tetragonal NbWRhIr [I4̄m2, tetragonal] / r2SCAN meta-GGA / energy above hull: 85 meV/atom / cohesive energy: 7.11 eV/atom / states at Fermi level: 0.67 per eV per atom / unenhanced Sommerfeld coefficient: 6.28 mJ/(mol K²) / density: 15.61 g/cm³ / formation energy with spin-orbit coupling: -0.365 eV/atom
CaCu4Si3 [P4/mmm] / r2SCAN meta-GGA / energy above hull: 60 meV/atom / cohesive energy: 4.21 eV/atom / states at Fermi level: 0.33 per eV per atom / unenhanced Sommerfeld coefficient: 6.24 mJ/(mol K²) / density: 5.19 g/cm³
tetragonal Ta₄VMo₅ [P4/mmm, tetragonal] / r2SCAN meta-GGA / energy above hull: 31 meV/atom / cohesive energy: 6.63 eV/atom / states at Fermi level: 0.64 per eV per atom / unenhanced Sommerfeld coefficient: 15.1 mJ/(mol K²) / density: 12.87 g/cm³ / formation energy with spin-orbit coupling: -0.170 eV/atom
rhombohedral Y₈CN₃ [R3̄m, rhombohedral] / r²SCAN+rVV10 / energy above hull: 52 meV/atom / cohesive energy: 5.81 eV/atom / states at Fermi level: 0.51 per eV per atom / unenhanced Sommerfeld coefficient: 14.5 mJ/(mol K²) / density: 4.95 g/cm³
orthorhombic HfCo₆Ga₆ [Immm, orthorhombic] / r2SCAN meta-GGA / energy above hull: 16 meV/atom / cohesive energy: 4.24 eV/atom / states at Fermi level: 0.25 per eV per atom / unenhanced Sommerfeld coefficient: 7.5 mJ/(mol K²) / density: 9.15 g/cm³ / formation energy with spin-orbit coupling: -0.258 eV/atom
orthorhombic Ta₅Al₃ [Cmmm, orthorhombic] / r2SCAN meta-GGA / energy above hull: 72 meV/atom / cohesive energy: 6.56 eV/atom / states at Fermi level: 0.55 per eV per atom / unenhanced Sommerfeld coefficient: 10.32 mJ/(mol K²) / density: 12.02 g/cm³ / formation energy with spin-orbit coupling: -0.241 eV/atom
tetragonal La₂YRh₄Ge₃ [P4̄m2, tetragonal] / r2SCAN meta-GGA / energy above hull: 35 meV/atom / cohesive energy: 5.49 eV/atom / states at Fermi level: 0.49 per eV per atom / unenhanced Sommerfeld coefficient: 11.7 mJ/(mol K²) / density: 8.35 g/cm³
Ba8InGa2 [C2/m] / r2SCAN meta-GGA / energy above hull: 10 meV/atom / cohesive energy: 2.52 eV/atom / states at Fermi level: 0.52 per eV per atom / unenhanced Sommerfeld coefficient: 13.4 mJ/(mol K²) / density: 4.57 g/cm³
VCo5 [Cmmm] / r2SCAN meta-GGA / energy above hull: 55 meV/atom / cohesive energy: 4.71 eV/atom / states at Fermi level: 0.76 per eV per atom / unenhanced Sommerfeld coefficient: 10.74 mJ/(mol K²) / density: 8.66 g/cm³
TiCuSn4 [P4/mcc] / r2SCAN meta-GGA / energy above hull: 147 meV/atom / cohesive energy: 3.58 eV/atom / states at Fermi level: 0.46 per eV per atom / unenhanced Sommerfeld coefficient: 6.48 mJ/(mol K²) / density: 7.64 g/cm³ / formation energy with spin-orbit coupling: 0.024 eV/atom
monoclinic Cu₅Ge₂Te₇ [C2, monoclinic] / r²SCAN+rVV10 / energy above hull: 1 meV/atom / cohesive energy: 3.42 eV/atom / states at Fermi level: 0.28 per eV per atom / unenhanced Sommerfeld coefficient: 9.1 mJ/(mol K²) / density: 6.19 g/cm³ / formation energy with spin-orbit coupling: -0.110 eV/atom
MnRh4Al5 [P4/mmm] / r2SCAN meta-GGA / energy above hull: 14 meV/atom / cohesive energy: 5.28 eV/atom / states at Fermi level: 0.24 per eV per atom / unenhanced Sommerfeld coefficient: 5.6 mJ/(mol K²) / density: 7.49 g/cm³
orthorhombic YNiIn [Pnma, orthorhombic] / r2SCAN meta-GGA / energy above hull: 19 meV/atom / cohesive energy: 4.25 eV/atom / states at Fermi level: 0.58 per eV per atom / unenhanced Sommerfeld coefficient: 4.08 mJ/(mol K²) / density: 7.22 g/cm³
orthorhombic ordered Hf₀.₅Zr₀.₅Sn₂ [Amm2, orthorhombic] / r2SCAN meta-GGA / energy above hull: 37 meV/atom / cohesive energy: 4.49 eV/atom / states at Fermi level: 0.29 per eV per atom / unenhanced Sommerfeld coefficient: 2.07 mJ/(mol K²) / density: 8.99 g/cm³ / formation energy with spin-orbit coupling: -0.313 eV/atom
orthorhombic Mg₅ZrPd₆ [Immm, orthorhombic] / r2SCAN meta-GGA / energy above hull: 2 meV/atom / cohesive energy: 3.95 eV/atom / states at Fermi level: 0.43 per eV per atom / unenhanced Sommerfeld coefficient: 12.1 mJ/(mol K²) / density: 7.21 g/cm³
tetragonal Sr₂Ag₄InGe₃ [P4̄m2, tetragonal] / r2SCAN meta-GGA / energy above hull: 78 meV/atom / cohesive energy: 3.21 eV/atom / states at Fermi level: 0.41 per eV per atom / unenhanced Sommerfeld coefficient: 9.6 mJ/(mol K²) / density: 6.93 g/cm³